Pr2CoCu3B4 (C222) was studied in PBEsol+SOC (remark: doubtful: the cell and its end members may not have kept one structure), where its enthalpy of mixing ΔH_mix from the I4/mmm end members PrCo2B2 and PrCu2B2 equals 133.2 meV per atom.